According to HSE, Nb4Au3 in P6/mmm has an elastic modulus C<sub>33</sub> of 320.1 GPa, an elastic modulus C<sub>44</sub> of 76.71 GPa, a ν<sub>VRH</sub> of 0.346, an isotropic aggregate V<sub>P</sub> of 4.644 km s⁻¹, a transverse sound velocity v<sub>t</sub> of the polycrystalline aggregate of 2.254 km s⁻¹ and a Debye temperature from elastic constants of 289.1 K.

According to rev-vdW-DF2, α-ditantalum carbide in P-3m1 has an elastic modulus C<sub>33</sub> of 511.1 GPa, an elastic modulus C<sub>44</sub> of 136.6 GPa, a ν<sub>VRH</sub> of 0.266, an isotropic aggregate V<sub>P</sub> of 5.530 km s⁻¹, a transverse sound velocity v<sub>t</sub> of the polycrystalline aggregate of 3.122 km s⁻¹ and a Debye temperature from elastic constants of 431.7 K.

According to GGA-PBEsol, trigonal BiPSb<sub>2</sub>Sc<sub>4</sub> in P-3m1 has an elastic modulus C<sub>33</sub> of 120.1 GPa, an elastic modulus C<sub>44</sub> of 66.38 GPa, a ν<sub>VRH</sub> of 0.278, an isotropic aggregate V<sub>P</sub> of 4.703 km s⁻¹, a transverse sound velocity v<sub>t</sub> of the polycrystalline aggregate of 2.608 km s⁻¹ and a Debye temperature from elastic constants of 302.9 K.

According to rVV10, SiSbSe3 in R-3 has an elastic modulus C<sub>33</sub> of 33.53 GPa, an elastic modulus C<sub>44</sub> of 10.05 GPa and a ν<sub>VRH</sub> of 0.292.

At the HSE level, CaAg2Sn in P4/mmm shows an elastic modulus C<sub>33</sub> of 75.13 GPa, an elastic modulus C<sub>44</sub> of 24.63 GPa, a ν<sub>VRH</sub> of 0.308, an isotropic aggregate V<sub>P</sub> of 3.507 km s⁻¹, a transverse sound velocity v<sub>t</sub> of the polycrystalline aggregate of 1.847 km s⁻¹ and a Debye temperature from elastic constants of 217.0 K.

At the HSE level, tetragonal Ag<sub>2</sub>ScSi<sub>2</sub> in I4/mmm shows an elastic modulus C<sub>33</sub> of 182.7 GPa, an elastic modulus C<sub>44</sub> of 50.85 GPa, a ν<sub>VRH</sub> of 0.322, an isotropic aggregate V<sub>P</sub> of 5.237 km s⁻¹, a transverse sound velocity v<sub>t</sub> of the polycrystalline aggregate of 2.685 km s⁻¹ and a Debye temperature from elastic constants of 345.0 K.

At the GGA-PBEsol level, CsRbWO4 in I-4 shows an elastic modulus C<sub>33</sub> of 16.70 GPa, an elastic modulus C<sub>44</sub> of 1.55 GPa, a ν<sub>VRH</sub> of 0.429, an isotropic aggregate V<sub>P</sub> of 2.328 km s⁻¹, a transverse sound velocity v<sub>t</sub> of the polycrystalline aggregate of 0.821 km s⁻¹ and a Debye temperature from elastic constants of 89.01 K.

According to r²SCAN, tetragonal Au<sub>2</sub>Hf<sub>2</sub>In in P4<sub>2</sub>/mnm has an elastic modulus C<sub>33</sub> of 237.0 GPa, an elastic modulus C<sub>44</sub> of 71.99 GPa, a ν<sub>VRH</sub> of 0.311, an isotropic aggregate V<sub>P</sub> of 3.985 km s⁻¹, a transverse sound velocity v<sub>t</sub> of the polycrystalline aggregate of 2.088 km s⁻¹ and a Debye temperature from elastic constants of 256.7 K.

According to HSEsol, hexagonal Al<sub>2</sub>HfNi<sub>4</sub>Sc in P-6m2 has an elastic modulus C<sub>33</sub> of 211.0 GPa, an elastic modulus C<sub>44</sub> of 44.35 GPa, a ν<sub>VRH</sub> of 0.346, an isotropic aggregate V<sub>P</sub> of 5.406 km s⁻¹, a transverse sound velocity v<sub>t</sub> of the polycrystalline aggregate of 2.624 km s⁻¹ and a Debye temperature from elastic constants of 364.6 K.

At the GGA-PBEsol level, Ti5CoZn4 in P4/mmm shows an elastic modulus C<sub>33</sub> of 145.0 GPa, an elastic modulus C<sub>44</sub> of 24.24 GPa, a ν<sub>VRH</sub> of 0.402, an isotropic aggregate V<sub>P</sub> of 5.225 km s⁻¹, a transverse sound velocity v<sub>t</sub> of the polycrystalline aggregate of 2.120 km s⁻¹ and a Debye temperature from elastic constants of 293.5 K.

At the r2SCANh level, chrysoberyl (beryllium aluminium oxide) shows an elastic modulus C<sub>33</sub> of 545 GPa, an elastic modulus C<sub>44</sub> of 153 GPa and an elastic modulus C<sub>66</sub> of 152 GPa.

At the r²SCAN level, cristobalite-type boron orthophosphate in I-4 (8 GPa) shows an elastic modulus C<sub>33</sub> of 226.1 GPa, an elastic modulus C<sub>44</sub> of 93.79 GPa, a ν<sub>VRH</sub> of 0.192, an isotropic aggregate V<sub>P</sub> of 7.842 km s⁻¹, a transverse sound velocity v<sub>t</sub> of the polycrystalline aggregate of 4.842 km s⁻¹ and a Debye temperature from elastic constants of 753.2 K.